According to DFT-r2SCAN, a Gd-for-In substitution (Gd_In) in a-In40O60 (at.%) (averaged over sites, EF = E_VBM, μ_Gd from hcp Gd and μ_In from tetragonal In) (remark: the same calculation in HSE06 failed its lab check; a learned potential made the glass) has a defect formation energy E_f in the +1 charge state of -4.62 eV and a defect formation energy E_f in the 0 charge state of -4.60 eV.
At the DFT-r2SCAN level, Ta on Si's site in amorphous Si2N2O (mean over sites, Fermi level at the valence band's top, against bcc Ta and Si) (remark: the same calculation in HSE06 failed its lab check in oxides; a learned potential made the glass) shows a defect formation energy E_f in the +1 charge state of -0.39 eV, a defect formation energy E_f in the 0 charge state of 1.48 eV and a defect formation energy E_f in the -1 charge state of 3.98 eV.
According to DFT-r2SCAN, Nb on Zr's site in amorphous ZrO2 (mean over sites, Fermi level at the valence band's top, against bcc Nb and ω-Zr) (remark: the same calculation in HSE06 failed its lab check; a learned potential made the glass) has a defect formation energy E_f in the +1 charge state of 0.02 eV, a defect formation energy E_f in the 0 charge state of 3.08 eV and a defect formation energy E_f in the -1 charge state of 6.72 eV.
According to DFT-r2SCAN, S on O's site in amorphous SiO2 (mean over sites, Fermi level at the valence band's top, against orthorhombic S8 and O2 molecules) (remark: the same calculation in HSE06 failed its lab check; a learned potential made the glass) has a defect formation energy E_f in the +2 charge state of 3.52 eV, a defect formation energy E_f in the +1 charge state of 3.32 eV, a defect formation energy E_f in the 0 charge state of 3.91 eV and a defect formation energy E_f in the -1 charge state of 10.38 eV.
According to DFT-r2SCAN, a Br-for-O substitution (Br_O) in a-Ti33.33O66.67 (at.%) (average over defect sites, Fermi energy at Ev, elemental references crystalline Br2 and isolated O2 molecules) (remark: the same calculation in HSE06 failed its lab check; a learned potential made the glass) has a defect formation energy E_f in the +1 charge state of 1.52 eV, a defect formation energy E_f in the 0 charge state of 4.30 eV and a defect formation energy E_f in the -1 charge state of 7.10 eV.
At the DFT-r2SCAN level, Si on Al's site in amorphous AlN (mean over sites, Fermi level at the valence band's top, against Si and fcc Al) (remark: the same calculation in HSE06 failed its lab check in oxides; a learned potential made the glass) shows a defect formation energy E_f in the +1 charge state of -0.76 eV, a defect formation energy E_f in the 0 charge state of 1.53 eV and a defect formation energy E_f in the -1 charge state of 3.51 eV.
At the DFT-r2SCAN level, P on O's site in amorphous GeO2 (mean over sites, Fermi level at the valence band's top, against black P and O2 molecules) (remark: the same calculation in HSE06 failed its lab check; a learned potential made the glass) shows a defect formation energy E_f in the +1 charge state of 1.92 eV, a defect formation energy E_f in the 0 charge state of 4.36 eV and a defect formation energy E_f in the -1 charge state of 7.31 eV.
At the DFT-r2SCAN level, the Cl interstitial (Cl_i) in a-Al40O60 (at.%) (site-averaged, electron reservoir at the VBM and atomic reservoir of Cl2 molecules) (remark: the same calculation in HSE06 failed its lab check; a learned potential made the glass) shows a defect formation energy E_f in the +1 charge state of 1.21 eV, a defect formation energy E_f in the 0 charge state of 2.07 eV and a defect formation energy E_f in the -1 charge state of 2.56 eV.